First-principles data

Formula & Case & Functional & Remark & Result \\
\hline
Bi impurity on a mixed (Ge,Si) site at the interface between C49-TiSi2(010) and Si0.5Ge0.5(001) & 1.62×10¹⁴ per cm² & HSE06 & a lone dopant may differ; an idealized interface; the same calculation in r2SCAN failed its lab check & E(Ge site, bulk Si0.5Ge0.5) − E(main interface site) 1.56 eV; energy relative to the main interface site (Si site, third atomic layer of Si0.5Ge0.5) 0.94 eV; substitutional site energy on the Si site in the first atomic layer of C49-TiSi2, relative to the main interface site 0.00 eV; relative energy of a dopant substituting for Si in bulk C49-TiSi2 (main interface site = 0) 2.91 eV \\
N in place of Ge at the interface of Al(001) on Ge(001) & 1.55×10¹⁴ per cm² & HSE06 & another sort of site lies lower; an idealized interface; the same calculation in r2SCAN failed its lab check & ΔE vs. main interface site (Ge site, Ge interior) 3.06 eV; energy at the substitutional site in the third Ge atomic layer relative to the main interface site 2.53 eV; relative energy when substituting for Ge in the first Ge atomic layer (main interface site = 0) 0.00 eV; energy of the interstitial configuration at the interface, measured from the primary interface site -0.68 eV \\
C_Si substitutional impurity at the TiSi(010)∥Si(110) interface & 1.59×10¹⁴ per cm² & HSE06 & another sort of site lies lower; the contact is strongly strained; an idealized interface; the same calculation in r2SCAN failed its lab check & ΔE vs. main interface site (Si site, Si interior) 0.83 eV; energy at the substitutional site in the third Si atomic layer relative to the main interface site 0.58 eV; solute energy relative to the main interface site (substituted for Si, second atomic layer on the TiSi side) 0.00 eV; E(Si site, bulk TiSi) − E(main interface site) 1.24 eV \\
P_Si substitutional impurity at the Er3Si5(0001)∥Si(111) interface & 1.3×10¹⁴ per cm² & HSE06 & a lone dopant may differ; an idealized interface; the same calculation in r2SCAN failed its lab check & ΔE vs. main interface site (Si site, Si interior) 0.86 eV; energy at the substitutional site in the third Si atomic layer relative to the main interface site 0.72 eV; solute energy relative to the main interface site (substituted for Si, second atomic layer on the Er3Si5 side) 0.00 eV; E(Si site, bulk Er3Si5) − E(main interface site) -0.03 eV \\
boron occupying Ge or Si lattice sites at the interface of Si0.75Ge0.25 on (001)-oriented silicon & 1.69×10¹⁴ per cm² & r2SCAN & the alloy is an ordered stand-in & E(Si site, bulk Si0.75Ge0.25) − E(main interface site) -0.02 eV \\
B_Si at the C49-TiSi2(010)/Si(001) interface & 1.69×10¹⁴ per cm² & HSE06 & another sort of site lies lower; the contact is strongly strained; an idealized interface; the same calculation in r2SCAN failed its lab check & ΔE vs. main interface site (Si site, Si interior) 0.66 eV; energy at the substitutional site in the third Si atomic layer relative to the main interface site 0.05 eV; site energy when replacing a host atom in the second silicon atomic layer, with the main interface site taken as zero 0.00 eV; energy of the interstitial configuration at the interface, measured from the primary interface site -0.98 eV; relative energy of a dopant substituting for Si in bulk C49-TiSi2 (main interface site = 0) -0.52 eV \\
Sb_Si substitutional impurity at the NiSi(101)∥Si(111) interface & 1.95×10¹⁴ per cm² & r2SCAN & an idealized interface; this method failed its lab check & ΔE vs. main interface site (Si site, Si interior) 0.93 eV; energy at the substitutional site in the sixth Si atomic layer relative to the main interface site 0.85 eV; energy at the substitutional site in the third Si atomic layer relative to the main interface site 0.69 eV; relative energy when substituting for Si in the first Si atomic layer (main interface site = 0) 0.41 eV; ΔE vs. main interface site (Si site, NiSi atomic layer 1) 0.00 eV; E(Si site, bulk NiSi) − E(main interface site) 1.26 eV \\